Computed values

Within r²SCAN+rVV10, antifluorite Rb₂O (Fm3̄m, cubic) is found to have a calculated smallest valence-to-conduction band separation at the same k-point of 2.49 eV.

Ti2Pd9Ge (P4/mmm) was studied in r2SCAN, where its unscreened Drude plasma frequency ħω_p equals 1.93 eV, its minimum Drude plasma frequency over polarization directions equals 1.47 eV, its position of the lowest plasmon resonance equals 20.82 eV, its αs (opaque sample) equals 37 %, its VLT (10 nm film) equals 11 % and its bandwidth of hyperbolic dispersion equals 0.00 eV.